ordered ZnSe0.875S0.125 (space group F-43m) by r2SCAN -> average linear thermal expansivity at T = 300 K 8.0 ×10⁻⁶ K⁻¹, average linear thermal expansion coefficient between 300 and 1000 K 8.5 ×10⁻⁶ K⁻¹, coefficient of thermal expansion at 300 K in the full quasiharmonic approximation 8.3 ×10⁻⁶ K⁻¹, mean Gruneisen coefficient γ(300 K) 0.90, thermal pressure coefficient γ_V at 300 K 1.6 MPa/K, relative volume increase due to zero-point motion 0.42 % of volume
BeCN2 (space group I-42d) by r2SCAN -> average linear thermal expansivity at T = 300 K 5.9 ×10⁻⁶ K⁻¹, average linear thermal expansion coefficient between 300 and 1000 K 8.2 ×10⁻⁶ K⁻¹, coefficient of thermal expansion at 300 K in the full quasiharmonic approximation 6.0 ×10⁻⁶ K⁻¹, mean Gruneisen coefficient γ(300 K) 0.64, thermal pressure coefficient γ_V at 300 K 1.5 MPa/K, relative volume increase due to zero-point motion 1.26 % of volume